OsZn2 (space group P63/mmc) by r2SCAN meta-GGA => unit cell volume 84.00 Å³, number of atoms in the cell 6, volume per atom 14.00 Å³
V₃Cu₂ (space group Fmmm) by r2SCAN meta-GGA => unit cell volume (20 atoms) 251.7 Å³
Al3B2P5 (space group R3m) by PET-MAD-S 1.6 (machine-learned potential) => unit cell volume (hexagonal axes, 30 atoms) 508.9 Å³
RbPt₂Se₃ (space group R-3m) by Hartree-Fock (remark: doubtful: it relaxed to a cell whose proportions differ from the given one's by over 8%) => unit cell volume (hexagonal axes, 36 atoms) 1065 Å³
Sr₂VMoO₆ (space group I4/m) by r²SCAN+U => unit cell volume (Z = 2) 244.0 Å³
FeRu₁₆Si₁₅ (space group Fm-3m) by r2SCAN meta-GGA => unit cell volume (Z = 4) 1586 Å³, volume per atom 12.39 Å³
Co2AlB2 (space group Cmmm) by GGA-PBEsol => unit cell volume 87.70 Å³, number of atoms in the cell 10
Mg₄CdTe₅ (space group I-4) by HSEsol => unit cell volume 663.8 Å³, number of formula units Z 2
CuZnO₂ (space group P-4m2) by DFT-LDA => unit cell volume (8 atoms) 88.37 Å³
K₄CoP₂ (space group R-3m) by MACE-MPA-0 (machine-learned potential) => unit cell volume (hexagonal axes) 705.2 Å³, number of formula units Z 3
NaTi2Cl6 (space group P-31m) by GGA-PBEsol (remark: doubtful: it relaxed to a cell whose proportions differ from the given one's by over 8%) => unit cell volume 206.0 Å³, number of atoms in the cell 9
GeSb₂Se₄ (space group R3m) by rev-vdW-DF2 => unit cell volume (hexagonal axes, Z = 3) 545.4 Å³
Fe₃Co₆Ni₄Pd₂ (space group Cm) by MACE-MPA-0 (machine-learned potential) => unit cell volume 356.6 Å³, number of formula units Z 2
LaEuPo₂ (space group P4/mmm) by HSE06 hybrid DFT => unit cell volume 147.9 Å³, number of formula units Z 1, volume per atom 36.97 Å³
Pb₂AlTaO₆ (space group P4/mmm) by PET-OMat-S+D3(BJ) (machine-learned potential) => unit cell volume (Z = 1) 123.3 Å³
BiGaO₃ (space group P4mm) by r²SCAN+rVV10 => unit cell volume (5 atoms) 63.15 Å³